At the r2SCAN+U level, CdNi2O4 [I41/amd] shows a r2SCAN+U BTE phonon MFP at 50% thermal conductivity accumulation at 300 K of 36.7 nm and a four-phonon contribution to the total scattering of heat-carrying phonons at 300 K (r2SCAN+U) of 3.5 %.